When Mg7Zn (P-6m2) is calculated with r2SCAN meta-GGA, the volume of the unit cell is 168.4 Å³, the number of formula units Z is 1 and the volume per atom is 21.05 Å³.

We ran DFT-LDA on MgIn2ZrN4 (I-42m) and found that its volume of the unit cell is 233.1 Å³, its number of formula units Z is 2 and its volume per atom is 14.57 Å³.

When CuW3 (Fm-3m) is calculated with LAK, the volume of the unit cell (16 atoms) is 245.7 Å³.

We ran DFT (PBEsol) on K3ScNb2O8 (P-3m1) and found that its volume of the unit cell (Z = 1) is 226.7 Å³ and its volume per atom is 16.19 Å³.

We ran DFT (PBEsol) on GeTiO4 (Cmmm) and found that its volume of the unit cell is 119.7 Å³, its number of atoms in the cell is 12 and its volume per atom is 9.971 Å³.

When PtAuNi2Si4 (Pm) is calculated with SevenNet-0 (machine-learned potential), the volume of the unit cell is 114.1 Å³, the number of formula units Z is 1 and the volume per atom is 14.26 Å³.

We ran r2SCAN meta-GGA on Ta4C2N (P63/mmc) and found that its volume of the unit cell (Z = 2) is 172.1 Å³ and its volume per atom is 12.29 Å³.

When CsHgBrCl2 (P4/mmm) is calculated with r2SCAN meta-GGA, the volume of the unit cell is 159.2 Å³ and the number of atoms in the cell is 5.

We ran r2SCAN meta-GGA on CuHf3Se6 (P-31m) and found that its volume of the unit cell is 225.7 Å³, its number of atoms in the cell is 10 and its volume per atom is 22.57 Å³.

We ran r2SCAN meta-GGA on HfSi5Mo2Ru4 (I4/mmm) and found that its volume of the unit cell is 325.4 Å³ and its number of atoms in the cell is 24.

We ran r2SCAN meta-GGA on Ca4CBr4 (I4/mmm) and found that its volume of the unit cell is 451.1 Å³ and its number of formula units Z is 2.

We ran r2SCAN+D3(BJ)-ATM on Ba3P2Se8 (R-3m) and found that its volume of the unit cell (hexagonal axes, Z = 3) is 1130 Å³.

We ran r2SCAN meta-GGA on CuY2PSe2 (I-4m2) and found that its volume of the unit cell is 337.8 Å³, its number of atoms in the cell is 12 and its volume per atom is 28.15 Å³.

We ran PET-OMat-S (machine-learned potential) on ordered Ge0.25Si0.75 (R3m) and found that its volume of the unit cell (hexagonal axes) is 253.6 Å³ and its number of atoms in the cell is 12.

We ran r2SCAN meta-GGA on NaCa2Nb3O10 (P4/mmm) and found that its volume of the unit cell (Z = 1) is 225.6 Å³.

When KNaFe2Br8 (P-3) is calculated with r2SCAN+U+rVV10, the volume of the unit cell is 380.2 Å³ and the number of atoms in the cell is 12.

We ran r2SCAN meta-GGA on Zn2Si5O12 (P1) and found that its volume of the unit cell (Z = 1) is 252.5 Å³.

We ran r2SCAN+U on YCuO2 (I41/amd) and found that its volume of the unit cell (32 atoms) is 468.2 Å³.

We ran r2SCAN+U on Ti3V2W(PO4)6 (R3) and found that its volume of the unit cell (hexagonal axes, 108 atoms) is 1346 Å³.

When SrAuZnGa2 (I-4m2) is calculated with r2SCAN+SOC, the volume of the unit cell (10 atoms) is 207.0 Å³ and the volume per atom is 20.70 Å³.

We ran r2SCAN meta-GGA on InGa3As3N (Pm) and found that its volume of the unit cell is 165.5 Å³ and its number of atoms in the cell is 8.

We ran r2SCAN+U on LiTlCo2F8 (Cmmm) and found that its volume of the unit cell (Z = 2) is 298.6 Å³.

When ordered AlP0.6Sb0.4 (Imm2) is calculated with PET-OMAD-S (machine-learned potential), the volume of the unit cell is 469.6 Å³, the number of atoms in the cell is 20 and the volume per atom is 23.48 Å³.

We ran vdW-DF3-opt2 on SrPtGe3 (I4mm) and found that its volume of the unit cell (Z = 2) is 206.1 Å³.